formula & symmetry & case & method & remark & result \\
\hline
TmNi4B & #191 & - & r2SCAN meta-GGA & metallic, and in good metals electrons carry most of the heat & Pugh ratio (K/G) 2.09; v_l 5.54 km/s; transverse acoustic velocity 2.99 km/s; mean acoustic wave velocity 3.34 km/s; Debye temperature T_D 436 K; amorphous limit of the lattice thermal conductivity 1.2 W/mK \\
α-pentalithium aluminate & - & oxygen-site carbon, 8c position, (x, y, z) = (0.01, 0.51, 0.75), growth chemical potentials minimizing the defect's E_form & r2SCAN with HSE06 band edges & further charges may be stable & formation energy with the Fermi level at midgap 3.42 eV \\